formula; space group; case; functional; remark; result
K4NaMg3F12; Im-3m; -; DFT (r2SCAN); -; "Curie temperature TC 41 K; TMF 58 K; Curie–Weiss temperature 54 K; spin-wave bandwidth 617 meV"
In2WO3; P-1; -; DFT (r2SCAN); -; "density ρ 7.40 g/cm3; formation energy with respect to competing phases 70 meV per atom; cohesive energy per atom 5.05 eV atom⁻¹"
rhombohedral RbErO2(0001) covered by stannite Cu2CdSnTe4(101); -; -; r2SCAN+rVV10 with HSE06 band edges; 4f levels left out; "valence band discontinuity ΔEv (positive if higher in the film) 0.51 eV; conduction band discontinuity ΔEc (positive if higher in the film) -4.07 eV"
Fe2HCl6; P-1; -; r2SCAN+U+rVV10; -; "E_above_hull 108 meV per atom; density ρ 2.48 g/cm3"
Ba3InSe4Br; I4/mcm; N on Se's site; r2SCAN+rVV10 with HSE06 band edges; -; "(+3/+2) thermodynamic transition level above the valence band edge 0.33 eV; (+3/+2) thermodynamic transition level below the conduction band edge 2.82 eV; (+2/+1) thermodynamic transition level above the valence band edge 0.54 eV; (+2/+1) thermodynamic transition level below the conduction band edge 2.60 eV; (+1/0) thermodynamic transition level above the valence band edge 1.10 eV; (+1/0) thermodynamic transition level below the conduction band edge 2.04 eV"
La3Cu2AgIn3; P-62m; -; DFT (r2SCAN); -; "absolute value of the nuclear quadrupole coupling constant of indium 131 MHz; highest In NQR frequency 21.7 MHz"
TiPdGe; Pnma; electrons; HSE06 + SOC; -; "S at carrier concentration 1e+18 cm⁻³ and T = 300 K 5 μV K⁻¹; S at carrier concentration 1e+19 cm⁻³ and T = 300 K 0 μV K⁻¹; S at carrier concentration 1e+20 cm⁻³ and T = 300 K -35 μV K⁻¹; S at carrier concentration 1e+21 cm⁻³ and T = 300 K -28 μV K⁻¹"
CoAsS; P2_13; -; DD-r2SCANH with spin-orbit coupling; -; excess of the smallest direct bandgap over the fundamental bandgap at the DD-r2SCANH level 0.33 eV